We ran r²SCAN on FeNiGa (P3m1, No. 156) and found that its width of the hyperbolic region is 0.00 eV and its mean ε2 over 800–2500 nm (interband only, no Drude term) is 22.

We ran r²SCAN on La2Nb2O5Se2 (I4/mmm, No. 139) and found that its width of the hyperbolic region is 0.75 eV and its mean ε2 over 800–2500 nm (interband only, no Drude term) is 5.3.

We ran r²SCAN on ScZn2Ge2 (Cmcm, No. 63) and found that its width of the hyperbolic region is 0.00 eV and its mean ε2 over 800–2500 nm (interband only, no Drude term) is 47.

When Y3Pt4In7 (C2/m) is calculated with r²SCAN, the width of the hyperbolic region is 0.00 eV and the mean ε2 over 800–2500 nm (interband only, no Drude term) is 49.

We ran r²SCAN on Ti4Ga2CO (P-3m1, No. 164) and found that its width of the hyperbolic region is 0.00 eV and its mean ε2 over 800–2500 nm (interband only, no Drude term) is 39.

When Ba2Cu2SbP (P-6m2, No. 187) is calculated with r2SCAN+rVV10, the width of the hyperbolic region is 0.07 eV and the mean ε2 over 800–2500 nm (interband only, no Drude term) is 2.1.

We ran r²SCAN on MgNiZn (Imma) and found that its width of the hyperbolic region is 0.00 eV and its mean ε2 over 800–2500 nm (interband only, no Drude term) is 31.

When SrCa2Pd (Pnma) is calculated with r²SCAN, the width of the hyperbolic region is 0.00 eV and the mean ε2 over 800–2500 nm (interband only, no Drude term) is 34.